Calculated properties

Formula & Space group & Theory & Number of interstitial electrons per formula unit \\
\hline
Y12Co6Cu & Im-3 & r²SCAN & 1.49 \\